Computed values

Calculations on Sc4Hf3O12 [P1, triclinic] with r²SCAN yield a mean Bader effective charge Q_B of Sc of 2.12 e, a mean Bader effective charge Q_B of Hf of 2.71 e and a mean Bader effective charge Q_B of O of -1.38 e. With r²SCAN, we obtain for La5O4(TeO3)2Cl3 [C2/m] a mean Bader effective charge Q_B of La of 2.18 e, a mean Bader effective charge Q_B of Te of 2.35 e, a mean Bader effective charge Q_B of Cl of -0.78 e and a mean Bader effective charge Q_B of O of -1.32 e. With r²SCAN, we obtain for MnNi3 [Pmmn, orthorhombic] a mean Bader effective charge Q_B of Mn of 0.68 e and a mean Bader effective charge Q_B of Ni of -0.23 e. Calculations on Ta6CN2 [P-31m, trigonal] with r²SCAN yield a mean Bader effective charge Q_B of Ta of 0.98 e, a mean Bader effective charge Q_B of C of -2.11 e and a mean Bader effective charge Q_B of N of -1.87 e. With r2SCAN+rVV10, we obtain for C12H6N4O2S [P-1, triclinic] a mean Bader effective charge Q_B of C of 0.31 e, a mean Bader effective charge Q_B of H of 0.12 e, a mean Bader effective charge Q_B of O of -1.36 e, a mean Bader effective charge Q_B of N of -1.27 e and a mean Bader effective charge Q_B of S of 3.40 e. With r²SCAN, we obtain for YIrCuGe2 [I-4m2, tetragonal] a mean Bader effective charge Q_B of Y of 1.75 e, a mean Bader effective charge Q_B of Ir of -1.17 e, a mean Bader effective charge Q_B of Cu of 0.00 e and a mean Bader effective charge Q_B of Ge of -0.29 e. Calculations on Zr2NiPt [P2_1/m, monoclinic] with r²SCAN yield a mean Bader effective charge Q_B of Zr of 1.64 e, a mean Bader effective charge Q_B of Ni of -1.19 e and a mean Bader effective charge Q_B of Pt of -2.08 e. With r²SCAN, we obtain for Ni2PtAl3 [P4/mmm, tetragonal] a mean Bader effective charge Q_B of Ni of -1.81 e, a mean Bader effective charge Q_B of Pt of -2.16 e and a mean Bader effective charge Q_B of Al of 1.93 e. With r²SCAN, we obtain for Cs2Ru(NO)(C2O4)Cl3 [P-1, triclinic] a mean Bader effective charge Q_B of Cs of 0.91 e, a mean Bader effective charge Q_B of Ru of 1.54 e, a mean Bader effective charge Q_B of C of 1.72 e, a mean Bader effective charge Q_B of O of -1.04 e, a mean Bader effective charge Q_B of N of 0.17 e and a mean Bader effective charge Q_B of Cl of -0.59 e. With r²SCAN, we obtain for MgZn3O4 [Cm] a mean Bader effective charge Q_B of Mg of 1.74 e, a mean Bader effective charge Q_B of Zn of 1.27 e and a mean Bader effective charge Q_B of O of -1.39 e. Calculations on RbZn(SO4)Cl [P2_1/c, monoclinic] with r²SCAN yield a mean Bader effective charge Q_B of Rb of 0.91 e, a mean Bader effective charge Q_B of Zn of 1.35 e, a mean Bader effective charge Q_B of S of 4.08 e, a mean Bader effective charge Q_B of Cl of -0.68 e and a mean Bader effective charge Q_B of O of -1.41 e. Calculations on Ba2CuO3 [Immm, orthorhombic] with r²SCAN yield a mean Bader effective charge Q_B of Ba of 1.51 e, a mean Bader effective charge Q_B of Cu of 0.92 e and a mean Bader effective charge Q_B of O of -1.31 e. With r2SCAN+rVV10, we obtain for γ-NH4Br [P4/nmm] a mean Bader effective charge Q_B of N of -1.17 e, a mean Bader effective charge Q_B of H of 0.48 e and a mean Bader effective charge Q_B of Br of -0.75 e. Calculations on Fe4Ni3 [P-1, triclinic] with r²SCAN yield a mean Bader effective charge Q_B of Fe of 0.26 e and a mean Bader effective charge Q_B of Ni of -0.34 e. With r2SCAN+rVV10, we obtain for K2HfSnTe4 [P2/m, monoclinic] a mean Bader effective charge Q_B of K of 0.78 e, a mean Bader effective charge Q_B of Hf of 1.86 e, a mean Bader effective charge Q_B of Sn of 0.77 e and a mean Bader effective charge Q_B of Te of -1.05 e. With r2SCAN+U, we obtain for Ba4CaCu2V4F28 [C2, monoclinic] a mean Bader effective charge Q_B of Ba of 1.77 e, a mean Bader effective charge Q_B of Ca of 1.71 e, a mean Bader effective charge Q_B of Cu of 1.40 e, a mean Bader effective charge Q_B of V of 2.27 e and a mean Bader effective charge Q_B of F of -0.74 e. With r²SCAN, we obtain for CrCoPt2 [P4/mmm] a mean Bader effective charge Q_B of Cr of 1.07 e, a mean Bader effective charge Q_B of Co of 0.47 e and a mean Bader effective charge Q_B of Pt of -0.77 e. With r2SCAN+rVV10, we obtain for NpSb3S6 [P2_1/m, monoclinic] a mean Bader effective charge Q_B of Np of 1.88 e, a mean Bader effective charge Q_B of Sb of 1.26 e and a mean Bader effective charge Q_B of S of -0.94 e. With r2SCAN+rVV10, we obtain for CsRb3Cu2As2 [Pm, monoclinic] a mean Bader effective charge Q_B of Cs of 0.67 e, a mean Bader effective charge Q_B of Rb of 0.72 e, a mean Bader effective charge Q_B of Cu of -0.14 e and a mean Bader effective charge Q_B of As of -1.28 e. Calculations on LiAgPbBr4 [Imma, orthorhombic] with r2SCAN+rVV10 yield a mean Bader effective charge Q_B of Li of 0.92 e, a mean Bader effective charge Q_B of Ag of 0.51 e, a mean Bader effective charge Q_B of Pb of 1.18 e and a mean Bader effective charge Q_B of Br of -0.65 e. Calculations on LaPu2F11 [Ibam, orthorhombic] with r2SCAN+U yield a mean Bader effective charge Q_B of La of 2.44 e, a mean Bader effective charge Q_B of Pu of 2.84 e and a mean Bader effective charge Q_B of F of -0.74 e. With r²SCAN, we obtain for VMnP2 [Pmc21] a mean Bader effective charge Q_B of V of 1.21 e, a mean Bader effective charge Q_B of Mn of 0.86 e and a mean Bader effective charge Q_B of P of -1.03 e. Calculations on Sr2CuAu4Ga3 [P-4m2, tetragonal] with r²SCAN yield a mean Bader effective charge Q_B of Sr of 1.45 e, a mean Bader effective charge Q_B of Cu of 0.05 e, a mean Bader effective charge Q_B of Au of -1.00 e and a mean Bader effective charge Q_B of Ga of 0.35 e. With r2SCAN+U, we obtain for BaHoCo4O7 [Cmc2_1, orthorhombic] a mean Bader effective charge Q_B of Ba of 1.60 e, a mean Bader effective charge Q_B of Ho of 2.21 e, a mean Bader effective charge Q_B of Co of 1.36 e and a mean Bader effective charge Q_B of O of -1.32 e. With r²SCAN, we obtain for SrCu2As2 [P4/nmm, tetragonal] a mean Bader effective charge Q_B of Sr of 1.42 e, a mean Bader effective charge Q_B of Cu of 0.07 e and a mean Bader effective charge Q_B of As of -0.78 e. With r2SCAN+rVV10, we obtain for Cs2TiP2 [Ibam, orthorhombic] a mean Bader effective charge Q_B of Cs of 0.74 e, a mean Bader effective charge Q_B of Ti of 1.57 e and a mean Bader effective charge Q_B of P of -1.53 e. Calculations on SrMgAg4Al2 [R-3m, rhombohedral] with r²SCAN yield a mean Bader effective charge Q_B of Sr of 1.39 e, a mean Bader effective charge Q_B of Mg of 1.59 e, a mean Bader effective charge Q_B of Ag of -1.14 e and a mean Bader effective charge Q_B of Al of 0.79 e. With r2SCAN+U+rVV10, we obtain for AgCo2F12 [P-1, triclinic] a mean Bader effective charge Q_B of Ag of 1.79 e, a mean Bader effective charge Q_B of Co of 2.13 e and a mean Bader effective charge Q_B of F of -0.50 e. Calculations on Ca2MgPd2 [Immm] with r²SCAN yield a mean Bader effective charge Q_B of Ca of 1.33 e, a mean Bader effective charge Q_B of Mg of 1.22 e and a mean Bader effective charge Q_B of Pd of -1.94 e. Calculations on Ti2Ni2CuAl5 [P4/mbm, tetragonal] with r²SCAN yield a mean Bader effective charge Q_B of Ti of 1.31 e, a mean Bader effective charge Q_B of Ni of -3.11 e, a mean Bader effective charge Q_B of Cu of -0.89 e and a mean Bader effective charge Q_B of Al of 0.90 e. Calculations on LaAu2GaGe [P4/nmm, tetragonal] with r²SCAN yield a mean Bader effective charge Q_B of La of 1.64 e, a mean Bader effective charge Q_B of Au of -1.00 e, a mean Bader effective charge Q_B of Ga of 0.37 e and a mean Bader effective charge Q_B of Ge of 0.00 e. With r2SCAN+rVV10, we obtain for Mg4MnTe5 [I-4, tetragonal] a mean Bader effective charge Q_B of Mg of 1.60 e, a mean Bader effective charge Q_B of Mn of 0.99 e and a mean Bader effective charge Q_B of Te of -1.48 e.